Simulation summary

Crystal, Space group, Case, Theory, Result
La3InTe2, "Immm, orthorhombic", (1 0 3) facet, r2SCAN+rVV10, work function 3.28 eV
Ag5Sn, "Cmmm, orthorhombic", -, HSE12, density of states within about 0.2 eV of the Fermi level 0.219 states/eV per atom